First-principles data

When Sn$_{2}$Al$_{6}$Fe in P-62m, #189 is calculated with r2SCAN+DMFT at 600 K with a fixed double counting, paramagnetic, the E$_{g}$ (DMFT, paramagnetic) is 0.0 eV, the mass enhancement m*/m from DFT+DMFT is 1.06, the DMFT Sommerfeld coefficient per mole of formula units is 4.4 mJ/(mol K²), the largest instantaneous local magnetic moment along one axis from DMFT is 1.55 μ_B and the largest screened local moment along one axis from paramagnetic DMFT is 0.04 μ_B. We ran r2SCAN+DMFT at 600 K with a fixed double counting, paramagnetic on Co15Ni2Pd in P-31m (double counting: fixed, bands: r2scan, kelvin: 600) and found that its E$_{g}$ (DMFT, paramagnetic) is 0.0 eV, its largest screened local moment along one axis from paramagnetic DMFT is 0.78 μ_B and its largest instantaneous local magnetic moment along one axis from DMFT is 1.59 μ_B. We ran r2SCAN+DMFT at 600 K with a fixed double counting, paramagnetic on Mn11Si9N20 in I-4 (double counting: fixed, bands: r2scan, kelvin: 600) and found that its E$_{g}$ (DMFT, paramagnetic) is 0.0 eV, its largest screened local moment along one axis from paramagnetic DMFT is 4.51 μ_B and its largest instantaneous local magnetic moment along one axis from DMFT is 4.56 μ_B. When Fe$_{2}$B$_{7}$ in Pbam, #55 is calculated with PBEsol+DMFT at 600 K with a fixed double counting, paramagnetic, the E$_{g}$ (DMFT, paramagnetic) is 0.0 eV, the mass enhancement m*/m from DFT+DMFT is 1.52, the DMFT Sommerfeld coefficient per mole of formula units is 18.7 mJ/(mol K²), the instantaneous on-site magnetic moment m$_{inst}$ (DMFT) is 1.74 μ_B and the long-lived local magnetic moment (DMFT) is 0.40 μ_B.